Simulation summary

Task: estimate the DFT-r2SCAN result for orthorhombic Pd2IrS2 (Ibam).
Answer: unit cell volume 313.8 Å³ and number of atoms in the cell 20

Task: estimate the DFT-r2SCAN result for Li2V6O13 (C2/m).
Answer: unit cell volume 460.7 Å³ and number of formula units Z 2

Task: estimate the DFT-PBEsol result for rhombohedral Zn8S6SeTe (R3m).
Answer: unit cell volume (hexagonal axes) 988.9 Å³ and number of formula units Z 3

Q: What does DFT-r2SCAN give for monoclinic PtSiO4 (P2_1/c)?
A: The unit cell volume is 110.9 Å³ and the number of formula units Z is 2.

Task: estimate the DFT-r2SCAN result for cubic K3TaSe4 (I-43m).
Answer: unit cell volume 520.2 Å³ and number of formula units Z 2

Q: What does DFT-r2SCAN give for monoclinic GaSc2InN4 (P2/m)?
A: The unit cell volume is 90.38 Å³, the number of atoms in the cell is 8 and the volume per atom is 11.30 Å³.

Task: estimate the AM05 result for cubic Ru (Fm-3m).
Answer: unit cell volume (4 atoms) 53.64 Å³

Q: What does DFT-r2SCAN give for monoclinic Sr3Ag2In4 (C2/m)?
A: The unit cell volume is 513.9 Å³, the number of atoms in the cell is 18 and the volume per atom is 28.55 Å³.

Task: estimate the DFT-r2SCAN result for rhombohedral Ba2LuBiO6 (R-3).
Answer: unit cell volume (hexagonal axes) 465.0 Å³ and number of atoms in the cell 30

Q: What does r²SCAN+rVV10 give for tetragonal GdBiOSe2 (P4/nmm)?
A: The unit cell volume (Z = 2) is 236.1 Å³.

Q: What does DFT-r2SCAN give for orthorhombic La5N4As (Immm)?
A: The unit cell volume is 417.2 Å³, the number of atoms in the cell is 20 and the volume per atom is 20.86 Å³.

Q: What does DFT-r2SCAN give for orthorhombic SrCa2Sn4 (Immm)?
A: The unit cell volume (Z = 2) is 443.1 Å³ and the volume per atom is 31.65 Å³.

Task: estimate the MACE-MPA-0 (machine-learned potential) result for orthorhombic Sr2Sn2Bi (Cmmm).
Answer: unit cell volume (10 atoms) 341.6 Å³ and volume per atom 34.16 Å³

Q: What does r²SCAN+U give for Ag2NiSnF8 (P2/m)?
A: The unit cell volume is 179.3 Å³, the number of atoms in the cell is 12 and the volume per atom is 14.94 Å³.

Task: estimate the r²SCANh result for orthorhombic SnWO4 (Ama2).
Answer: unit cell volume 328.6 Å³, number of formula units Z 4 and volume per atom 13.69 Å³

Q: What does DFT-r2SCAN give for monoclinic CoNiAl2 (Cm)?
A: The unit cell volume (Z = 2) is 94.15 Å³.

Q: What does DFT-r2SCAN give for tetragonal Na4TeO5 (I4)?
A: The unit cell volume is 252.8 Å³ and the number of formula units Z is 2.

Q: What does DFT-PBEsol give for monoclinic Ag2HgSiSTe3 (Cm)?
A: The unit cell volume is 449.6 Å³, the number of formula units Z is 2 and the volume per atom is 28.10 Å³.

Q: What does DFT-r2SCAN give for YInN2 (I-42d)?
A: The unit cell volume is 270.6 Å³ and the number of atoms in the cell is 16.

Q: What does PET-MAD-S 1.6+D3(BJ) (machine-learned potential) give for IF3 (Cmc21) (remark: doubtful: it relaxed to a cell whose proportions differ from the given one's by over 8%)?
A: The unit cell volume (Z = 4) is 270.8 Å³.

Task: estimate the DFT-PBEsol result for orthorhombic RuPdNiSi6 (Imm2).
Answer: unit cell volume (Z = 2) 259.9 Å³

Q: What does PET-OMat-S (machine-learned potential) give for monoclinic RbCo3O6 (C2/m)?
A: The unit cell volume is 288.2 Å³, the number of formula units Z is 2 and the volume per atom is 14.41 Å³.

Q: What does r²SCAN+SOC give for orthorhombic BaCaZnAg (Amm2)?
A: The unit cell volume is 252.8 Å³ and the number of atoms in the cell is 8.

Q: What does DFT-r2SCAN give for cubic LuSc3O6 (Ia-3)?
A: The unit cell volume (Z = 8) is 991.2 Å³.